Q: What does PBEsol give for Ni3WO6 (R3)?
A: The volume of the conventional unit cell (hexagonal axes, Z = 3) is 296.8 Å³.

Task: estimate the rVV10 result for AsP7 (P1, triclinic).
Answer: volume of the conventional unit cell 167.8 Å³ and number of formula units Z 1

Q: What does r2SCAN+rVV10 give for Fr2SiTe4 (C2/m, monoclinic)?
A: The volume of the conventional unit cell (28 atoms) is 1243 Å³.

Q: What does r²SCAN give for WOs (Pmma, orthorhombic)?
A: The volume of the conventional unit cell (Z = 2) is 59.88 Å³.

Q: What does PBEsol give for CuAl5 (P4/mmm)?
A: The volume of the conventional unit cell is 90.88 Å³ and the number of formula units Z is 1.

Task: estimate the MACE-MPA-0 (machine-learned potential) result for Au2HgSiS3Te (Cm, monoclinic).
Answer: volume of the conventional unit cell 433.9 Å³ and number of atoms in the cell 16

Task: estimate the r2SCAN+D3(BJ)-ATM result for Sc2GeSiO7 (Cm, monoclinic).
Answer: volume of the conventional unit cell 261.7 Å³ and number of atoms in the cell 22

Q: What does r²SCAN give for HfTiCAs (P-6m2, hexagonal)?
A: The volume of the conventional unit cell is 116.8 Å³ and the number of formula units Z is 2.

Task: estimate the r²SCAN result for CaCd3(CO3)4 (R32, rhombohedral).
Answer: volume of the conventional unit cell (hexagonal axes, 60 atoms) 721.2 Å³ and volume per atom 12.02 Å³

Task: estimate the PBEsol result for Zn4SnSiO8 (C2/m).
Answer: volume of the conventional unit cell 300.5 Å³ and number of atoms in the cell 28

Task: estimate the PBEsol result for YbCd2Sb2 (P-3m1, trigonal).
Answer: volume of the conventional unit cell (5 atoms) 136.4 Å³

Q: What does r2SCAN+rVV10 give for SrGeSe2 (P21/c, monoclinic)?
A: The volume of the conventional unit cell is 439.2 Å³, the number of formula units Z is 4 and the volume per atom is 27.45 Å³.